DFT results

Formula & System & experimental value & Theory & Remark & Result \\
\hline
PdSn3 on ZnO(000-1) & - & - & r2SCAN with HSE06 band edges & this method failed its lab check & barrier height Φ$_{Bn}$ 0.09 eV; barrier height Φ$_{Bp}$ 2.41 eV \\
Ge (110)–Cu interface & - & Cu on Ge: Schottky barrier for electrons 0.52 eV (300 K, n-type) & r2SCAN with HSE06 band edges & - & barrier height Φ$_{Bn}$ 0.56 eV; barrier height Φ$_{Bp}$ 0.09 eV \\
Au/InP junction, Au(001) on InP(001), with Ga_In at the interface & at a coverage of 1.43 × 10¹⁴ atoms cm⁻² & - & r2SCAN & an idealized interface; this method failed its lab check on Si and Ge & electron barrier height 0.34 eV; p-type SBH 0.69 eV \\
I41md NbAs(001) on R-3m B(01-12) & - & - & r2SCAN+rVV10 with HSE06 band edges & this method failed a lab check: a barrier's change between two metals on one substrate & barrier height Φ$_{Bn}$ 1.17 eV; barrier height Φ$_{Bp}$ 0.88 eV \\
a-DyGaO$_{3}$/GaN & - & - & r2SCAN with hybrid band edges & a learned potential made the glass; this method failed a lab check: barrier for electrons; 4f levels left out & conduction-edge offset (DyGaO$_{3}$ relative to GaN) 0.971 eV \\
RuAl(110) on Si2N2O(110) (sinoite structure) & - & - & r2SCAN+rVV10 with HSE06 band edges & - & barrier height Φ$_{Bn}$ 4.08 eV \\
interface between WSi$_{2}$(110) and Si(111) & - & - & HSE06 & an idealized interface; the same calculation in r2SCAN failed its lab check & electron barrier height 0.44 eV; p-type SBH 0.72 eV \\
GaP (001)–HfSi interface & - & - & r2SCAN with HSE06 band edges & this method failed a lab check: a barrier's change between two contacts on one III–V crystal; this method failed a lab check: a barrier's change between two nitrides or other such compounds on Si or Ge & barrier height Φ$_{Bn}$ 1.15 eV; barrier height Φ$_{Bp}$ 1.09 eV \\